Cu2CdSiSTe2Se (Cm) by DFT (r2SCAN) → formation energy -0.36 eV per atom
CrN(100) with an Al<sub>4</sub>C<sub>3</sub>(0001) overlayer by r2SCAN+rVV10 → work of separation 2.05 J/m², shortest distance across 2.01 Å, interface dipole -0.37 eV
RbCN<sub>3</sub>O<sub>6</sub> (P2<sub>1</sub>/c) by r2SCAN + SOC → valence spin splitting 0.00 meV, valence spin splitting coefficient α 0.00 eV Å, conduction spin splitting 0.00 meV, conduction spin splitting coefficient α 0.00 eV Å
Ge<sub>7</sub>Si<sub>5</sub>C<sub>2</sub> (R3m) by GFN1-xTB (tight binding) → density of states within about 0.4 eV of the Fermi level 0.108 states/eV per atom
UIrSn (P-62m), Ir<sub>U</sub><sup>×</sup> defect, 27-atom cell, from the pure elements by SevenNet-0 (machine-learned potential) → formation energy 1.02 eV
TiZr<sub>2</sub>S<sub>5</sub>Se (Cm), -2.25% biaxial strain in the (001) plane by PBE0 → onset of strong absorption (10 per μm) 2.507 eV, reflectance at 589 nm 31.70 %, refractive index at 589 nm 3.575, extinction coefficient at 589 nm 0.067, refractive index at 193 nm 2.441, extinction coefficient at 193 nm 1.530
CuSc4AlTe8 (P-42m), on the lattice of CuIn4AlTe8 by hybrid DFT (HSE06) → lowest optical phonon at the zone centre (negative if imaginary) 14.32 cm⁻¹
C40 CrSi<sub>2</sub> (P6<sub>2</sub>22) by r2SCAN+rVV10 → density 5.19 g/cm³, energy above competing phases 21 meV/atom, cohesive energy 4.73 eV/atom [observed: density 5 g/cm³ (hexagonal, theoretical density)]
GeSe2 (Ibam) by HSE06 + SOC → undoped Seebeck coefficient (900 K) -480 μV/K
Ag<sub>3</sub>TaTe<sub>2</sub>Se<sub>2</sub> (F-43m) by r2SCAN+rVV10 → formation energy -0.32 eV per atom
1L-PtS<sub>2</sub>/1L-W<sub>0.75</sub>Mo<sub>0.25</sub>S<sub>2</sub> by HSE06 with r2SCAN's spin-orbit shift → calculated lower sheet's gap 2.05 eV, calculated upper sheet's gap 2.62 eV
GaVF<sub>6</sub> (R-3), at 300 K by r2SCAN+U → lattice thermal conductivity within one 100 nm grain (a) 6.5 W/(m K), lattice thermal conductivity within one 100 nm grain (b) 6.5 W/(m K), lattice thermal conductivity within one 100 nm grain (c) 8.8 W/(m K)
TlMnO<sub>2</sub> (P-1) by DFT (r2SCAN) → density 6.76 g/cm³, energy above competing phases 15 meV/atom, cohesive energy 4.29 eV/atom
LaIrFeB<sub>2</sub> (I-4m2) by hybrid DFT (HSE06) → calculated band gap 0.00 eV
Nb3V (Cmcm) by DFT-PBEsol → volume 16.4 Å³ per atom
ZrVW (Imma), -1.2% uniaxial strain along [001] by rev-vdW-DF2 → density of states within about 0.2 eV of the Fermi level 1.155 states/eV per atom
ScMoO<sub>4</sub> (Pbcn), at 300 K by r2SCAN+U → median free path (heat carriers) 25 nm, median speed (heat carriers) 3.5 km/s, median lifetime (heat carriers) 6.7 ps
Nb<sub>4</sub>VN<sub>6</sub> (P-31m) by DFT (r2SCAN) → formation energy -1.25 eV per atom
ZnMn(SeO<sub>4</sub>)<sub>2</sub> (I-4m2) by hybrid DFT (HSE06) → calculated band gap 3.51 eV
LaMg4Cu (Pmma) by DFT (r2SCAN) → volume 23.4 Å³ per atom
Zr2MoCu (Fm-3m) by DFT (r2SCAN) → bulk modulus 143 GPa
Ca2BiIO6 (R3) by LC-ωPBE (remark: without LO-TO splitting) → highest zone-center phonon frequency 793 cm⁻¹
SrV<sub>6</sub>O<sub>11</sub> (Cc) by hybrid DFT (HSE06) → calculated band gap 1.47 eV
Y<sub>2</sub>Sn<sub>3</sub> (P-1) by DFT (r2SCAN) → resistivity times mean free path along worst axis 37.9 ×10⁻¹⁶ Ω m²